With r2SCAN+rVV10, we obtain for La3HfSb5 (space group P63/mcm) a phonon entropy at 50 K of 58.5 J/(mol K), a phonon entropy at 100 K of 162.0 J/(mol K), a phonon entropy at 200 K of 301.5 J/(mol K), a phonon entropy at 298 K of 387.9 J/(mol K), a phonon entropy at 600 K of 542.7 J/(mol K) and a phonon entropy at 1000 K of 657.0 J/(mol K).

Calculations on VRhAs (space group No. 62) with r2SCAN yield a phonon entropy at 50 K of 5.1 J/(mol K), a phonon entropy at 100 K of 23.7 J/(mol K), a phonon entropy at 200 K of 61.2 J/(mol K), a phonon entropy at 298 K of 87.9 J/(mol K), a phonon entropy at 600 K of 138.0 J/(mol K) and a phonon entropy at 1000 K of 175.8 J/(mol K).